Compound & Space group & System & Method & Remark & Result \\
\hline
Li3Lu3Zn2Ag & P-62m & - & HSE06 & - & E$_{form}$ -0.17 eV/atom \\
CaCu$_{3}$Mn$_{2}$Ru$_{2}$O$_{12}$ & C2/m, monoclinic & - & r²SCAN+U & - & plasma energy 1.59 eV; root mean square (RMS) electron velocity on the Fermi surface 2.61 ×10⁵ m/s; bulk resistivity × electron mean free path 54.9 ×10⁻¹⁶ Ω m²; lowest free-carrier plasma energy 1.16 eV; largest intraband plasma frequency 1.87 eV; resistivity–mean free path product along the best axis 42.3 ×10⁻¹⁶ Ω m² \\
hafnium zirconate & I4$_{1}$/a, tetragonal & - & r2SCAN & - & frequency of the most intense IR-active phonon 452 cm-1; integrated molar absorption coefficient of the strongest IR band 3366 km/mol; IR intensity summed over all modes 6931 km/mol; wavenumber of the highest-lying longitudinal polar phonon 735 cm-1 \\
MnAlZrO$_{5}$ & P4mm, tetragonal & - & r²SCAN+U & the magnetic order is undecided & magnetic moment 0.50 μ_B/atom \\
Co$_{4}$Rh & I4/m, tetragonal & at 4 GPa & PBEsol & - & magnetic moment 1.46 μ_B/atom \\
NiRhF$_{6}$ & R-3, rhombohedral & - & r²SCAN+U & - & mean Bader effective charge Q$_{B}$ of Ni 1.56 e; mean Bader effective charge Q$_{B}$ of Rh 2.05 e; mean Bader effective charge Q$_{B}$ of F -0.60 e \\
LiCd2InTe4 & I-42m & - & r²SCAN+rVV10 & - & E$_{form}$ -0.63 eV/atom \\
LuAl & Pm-3m, cubic & - & PBEsol & - & C44 80.23 GPa; Poisson's ratio ν$_{H}$ in the Hill approximation 0.269 \\